trigonal CoLaO6Se (No. 149); r²SCAN+U (remark: without LO-TO splitting); maximum zone-center phonon frequency (no LO-TO splitting): 738 cm^-1